According to r²SCAN, Ga3NPSb (P1) has a volume of the conventional unit cell of 114.8 Å³ and a number of formula units Z of 1.

According to r²SCAN, BaCdZn$_2$ (No. 160) has a volume of the conventional unit cell (hexagonal axes, 12 atoms) of 322.8 Å³.

At the r2SCAN+rVV10 level, NaC$_9$ (No. 65) shows a volume of the conventional unit cell of 441.6 Å³, a number of atoms in the cell of 40 and a volume per atom of 11.04 Å³.

At the r²SCAN level, Sr$_2$AuSb (No. 225) shows a volume of the conventional unit cell of 491.1 Å³, a number of formula units Z of 4 and a volume per atom of 30.70 Å³.

According to HSEsol, BaCdSbF (No. 129) has a volume of the conventional unit cell (Z = 2) of 200.5 Å³.

According to r2SCAN+rVV10, Sr$_2$InGeSe$_5$ (No. 36) has a volume of the conventional unit cell of 951.5 Å³, a number of formula units Z of 4 and a volume per atom of 26.43 Å³.

At the MACE-MPA-0 (machine-learned potential) level, ordered Si$_{0.5}$Ge$_{2.5}$P$_4$ (No. 6) shows a volume of the conventional unit cell of 316.0 Å³ and a number of atoms in the cell of 14.

According to PBE, Sc4InAlN6 (C2/m) has a volume of the conventional unit cell (24 atoms) of 270.3 Å³ and a volume per atom of 11.26 Å³.

At the r2SCAN+D4 level, Ba$_2$AuAs (No. 225) shows a volume of the conventional unit cell of 502.2 Å³, a number of atoms in the cell of 16 and a volume per atom of 31.39 Å³.

At the r2SCAN+D3 level, delafossite LaCuO$_2$ (No. 166) shows a volume of the conventional unit cell (hexagonal axes) of 215.0 Å³ and a number of formula units Z of 3.

At the MACE-MPA-0 (machine-learned potential) level, ordered PtGe$_{0.25}$Si$_{0.75}$ (No. 6) shows a volume of the conventional unit cell of 124.5 Å³, a number of atoms in the cell of 8 and a volume per atom of 15.57 Å³.

At the rVV10 level, GeS$_2$ (No. 137) shows a volume of the conventional unit cell (Z = 2) of 136.1 Å³.